| compound | space group | case | method | surface electron affinity (EA) [eV] |
|---|---|---|---|---|
| ordered NaBr<sub>0.2</sub>I<sub>0.8</sub> | I4/mmm, tetragonal | (001) surface, 15.8 Å film | DFT (PBEsol) | 2.27 |
| Rb2CrO4 | Pnma | (100) surface, ending in Rb over 2 O, O, Cr and O, from the bulk band edges | DFT (r2SCAN) | 3.03 |
| Br6 Li2 Pt1 | P-31m, trigonal | sheet, 2 layers | DFT (LDA) | 5.30 |
| C16H12CoN6S2 | C2/c | (201) surface, ending in H over S (out of C2HNS), H (out of C2HNS), C (out of CH), C2H, H (out of CHN), half a plane of H2N2, CN (out of CHN), C, H (out of CH), C, H, C2NS (out of C2HNS), Co, C2HN (out of C2HNS) and C, from the bulk band edges | hybrid DFT (HSE06) | 2.58 |
| stannite Cu<sub>2</sub>CdGeTe<sub>4</sub> | - | (101) surface, outermost layer a half layer of Cd, subsurface Te, from the bulk band edges | r2SCAN+rVV10 | 4.59 |
| K<sub>2</sub>S<sub>3</sub> (dipotassium trisulfide) | Cmc2<sub>1</sub>, orthorhombic | (010) surface, outermost layer K, subsurface K and 2 S, from the bulk band edges | hybrid DFT (HSE06) | 1.32 |
| O9 Te2 V2 | Fdd2, orthorhombic | (110) surface, outermost layer O, subsurface O, O, Te, VO, TeO, VO<sub>3</sub> and 2 O, from the bulk band edges | hybrid DFT (HSE06) | 5.43 |
| Cd1 H1 Rb2 Sb1 | P2<sub>1</sub>/m, monoclinic | (010) surface, 9.4 Å film | r2SCAN+SOC | 1.58 |